Simulation summary

In3AsSe2 (P3m1, #156) | r2SCAN+rVV10 | total magnetic moment per atom 0.00 μB per atom
NiCo6In (P4/mmm) | DFT (PBEsol) | Hill shear modulus 72.59 GPa | polycrystalline Young's modulus (Hill) 194.1 GPa | C11 252.9 GPa | C12 171.9 GPa | C13 170.6 GPa | C33 249.7 GPa